ZrNiPdZn (#216) by r²SCAN → formation energy relative to the convex hull 71 meV per atom, E_coh 4.47 eV atom⁻¹, total density of states (TDOS) at EF 0.61 per eV per atom, unrenormalised electronic heat capacity coefficient 5.76 mJ/(mol K²), mass density 8.81 g/cm³
SrCa3Pt (#8) by r²SCAN → formation energy relative to the convex hull 41 meV per atom, E_coh 3.22 eV atom⁻¹, total density of states (TDOS) at EF 0.54 per eV per atom, unrenormalised electronic heat capacity coefficient 6.40 mJ/(mol K²), mass density 3.80 g/cm³, formation energy E_f calculated with spin–orbit coupling (SOC) -0.459 eV atom⁻¹
MoPd5 (Cmmm) by r²SCAN → formation energy relative to the convex hull 31 meV per atom, E_coh 4.41 eV atom⁻¹, total density of states (TDOS) at EF 0.68 per eV per atom, unrenormalised electronic heat capacity coefficient 9.66 mJ/(mol K²), mass density 11.64 g/cm³
Ag2CuTe2S6 (#12) by r²SCAN → formation energy relative to the convex hull 104 meV per atom, E_coh 2.90 eV atom⁻¹, total density of states (TDOS) at EF 0.29 per eV per atom, unrenormalised electronic heat capacity coefficient 7.6 mJ/(mol K²), mass density 5.11 g/cm³, formation energy E_f calculated with spin–orbit coupling (SOC) 0.009 eV atom⁻¹
Cs3Pu3SbSe8 (#166) by r2SCAN+rVV10 → formation energy relative to the convex hull 16 meV per atom, E_coh 4.04 eV atom⁻¹, total density of states (TDOS) at EF 0.65 per eV per atom, unrenormalised electronic heat capacity coefficient 23.1 mJ/(mol K²), mass density 5.99 g/cm³, formation energy E_f calculated with spin–orbit coupling (SOC) -1.510 eV atom⁻¹
Fe2CoAl (#99) by r²SCAN → formation energy relative to the convex hull 83 meV per atom, E_coh 4.62 eV atom⁻¹, total density of states (TDOS) at EF 0.69 per eV per atom, unrenormalised electronic heat capacity coefficient 6.52 mJ/(mol K²), mass density 6.95 g/cm³
Rb3Ag2FeF9 (P-3m1) by r2SCAN+U → formation energy relative to the convex hull 10 meV per atom, total density of states (TDOS) at EF 0.18 per eV per atom, unrenormalised electronic heat capacity coefficient 6.3 mJ/(mol K²), mass density 4.75 g/cm³
HfZnIn2 (#123) by r²SCAN → formation energy relative to the convex hull 35 meV per atom, E_coh 3.36 eV atom⁻¹, total density of states (TDOS) at EF 0.27 per eV per atom, unrenormalised electronic heat capacity coefficient 2.60 mJ/(mol K²), mass density 9.98 g/cm³, formation energy E_f calculated with spin–orbit coupling (SOC) -0.203 eV atom⁻¹
Zr2Cu4Zn5 (#69) by r²SCAN → formation energy relative to the convex hull 78 meV per atom, E_coh 3.29 eV atom⁻¹, total density of states (TDOS) at EF 0.27 per eV per atom, unrenormalised electronic heat capacity coefficient 7.0 mJ/(mol K²), mass density 7.58 g/cm³
LaMnCoSi2 (#119) by r²SCAN → formation energy relative to the convex hull 27 meV per atom, E_coh 4.86 eV atom⁻¹, total density of states (TDOS) at EF 0.17 per eV per atom, unrenormalised electronic heat capacity coefficient 2.00 mJ/(mol K²), mass density 5.96 g/cm³
ScMg4Ag5 (P4/mmm) by r²SCAN → formation energy relative to the convex hull 11 meV per atom, E_coh 2.74 eV atom⁻¹, total density of states (TDOS) at EF 0.37 per eV per atom, unrenormalised electronic heat capacity coefficient 8.8 mJ/(mol K²), mass density 6.14 g/cm³
Sc2Ag3Au (#99) by r²SCAN → formation energy relative to the convex hull 0.0 meV per atom, E_coh 3.80 eV atom⁻¹, total density of states (TDOS) at EF 0.34 per eV per atom, unrenormalised electronic heat capacity coefficient 4.86 mJ/(mol K²), mass density 9.14 g/cm³, formation energy E_f calculated with spin–orbit coupling (SOC) -0.466 eV atom⁻¹
BaAl3 (#51) by r²SCAN → formation energy relative to the convex hull 50 meV per atom, E_coh 3.44 eV atom⁻¹, total density of states (TDOS) at EF 0.29 per eV per atom, unrenormalised electronic heat capacity coefficient 2.80 mJ/(mol K²), mass density 3.54 g/cm³
LaAu2Al2 (#139) by r²SCAN → formation energy relative to the convex hull 0.0 meV per atom, E_coh 4.42 eV atom⁻¹, total density of states (TDOS) at EF 0.46 per eV per atom, unrenormalised electronic heat capacity coefficient 5.45 mJ/(mol K²), mass density 9.27 g/cm³, formation energy E_f calculated with spin–orbit coupling (SOC) -0.866 eV atom⁻¹
HfTiBiAs (#187) by r²SCAN → formation energy relative to the convex hull 42 meV per atom, E_coh 4.75 eV atom⁻¹, total density of states (TDOS) at EF 0.33 per eV per atom, unrenormalised electronic heat capacity coefficient 3.12 mJ/(mol K²), mass density 10 g/cm³, formation energy E_f calculated with spin–orbit coupling (SOC) -0.693 eV atom⁻¹
LaPt2Zn3 (#12) by r²SCAN → formation energy relative to the convex hull 59 meV per atom, E_coh 4.03 eV atom⁻¹, total density of states (TDOS) at EF 0.40 per eV per atom, unrenormalised electronic heat capacity coefficient 5.70 mJ/(mol K²), mass density 10.64 g/cm³, formation energy E_f calculated with spin–orbit coupling (SOC) -0.726 eV atom⁻¹
La2PtSn3 (Pmm2) by r²SCAN → formation energy relative to the convex hull 63 meV per atom, E_coh 4.78 eV atom⁻¹, total density of states (TDOS) at EF 0.45 per eV per atom, unrenormalised electronic heat capacity coefficient 6.36 mJ/(mol K²), mass density 8.21 g/cm³, formation energy E_f calculated with spin–orbit coupling (SOC) -0.884 eV atom⁻¹
Sr2NiPd3Sb4 (#115) by r²SCAN → formation energy relative to the convex hull 26 meV per atom, E_coh 3.82 eV atom⁻¹, total density of states (TDOS) at EF 0.46 per eV per atom, unrenormalised electronic heat capacity coefficient 10.9 mJ/(mol K²), mass density 7.54 g/cm³, formation energy E_f calculated with spin–orbit coupling (SOC) -0.738 eV atom⁻¹
Ba3Ga2Sn4 (#12) by r²SCAN → formation energy relative to the convex hull 14 meV per atom, E_coh 3.43 eV atom⁻¹, total density of states (TDOS) at EF 0.50 per eV per atom, unrenormalised electronic heat capacity coefficient 10.53 mJ/(mol K²), mass density 5.70 g/cm³, formation energy E_f calculated with spin–orbit coupling (SOC) -0.668 eV atom⁻¹
Ni2IrZn (#25) by r²SCAN → formation energy relative to the convex hull 34 meV per atom, E_coh 4.58 eV atom⁻¹, total density of states (TDOS) at EF 0.98 per eV per atom, unrenormalised electronic heat capacity coefficient 9.28 mJ/(mol K²), mass density 12.89 g/cm³, formation energy E_f calculated with spin–orbit coupling (SOC) -0.118 eV atom⁻¹
Sc2TlP (#166) by r²SCAN → formation energy relative to the convex hull 0.0 meV per atom, E_coh 4.41 eV atom⁻¹, total density of states (TDOS) at EF 0.53 per eV per atom, unrenormalised electronic heat capacity coefficient 4.96 mJ/(mol K²), mass density 6.13 g/cm³, formation energy E_f calculated with spin–orbit coupling (SOC) -1.059 eV atom⁻¹
Y2Pd12Sn7 (#147) by r²SCAN → formation energy relative to the convex hull 57 meV per atom, E_coh 4.44 eV atom⁻¹, total density of states (TDOS) at EF 0.32 per eV per atom, unrenormalised electronic heat capacity coefficient 15.8 mJ/(mol K²), mass density 9.47 g/cm³, formation energy E_f calculated with spin–orbit coupling (SOC) -0.615 eV atom⁻¹
Sc3Ag4Ge2 (#189) by r²SCAN → formation energy relative to the convex hull 38 meV per atom, E_coh 3.96 eV atom⁻¹, total density of states (TDOS) at EF 0.39 per eV per atom, unrenormalised electronic heat capacity coefficient 8.28 mJ/(mol K²), mass density 7.00 g/cm³
Sr12Ga6Al (Im-3) by r²SCAN → formation energy relative to the convex hull 89 meV per atom, E_coh 2.48 eV atom⁻¹, total density of states (TDOS) at EF 0.96 per eV per atom, unrenormalised electronic heat capacity coefficient 42.9 mJ/(mol K²), mass density 3.54 g/cm³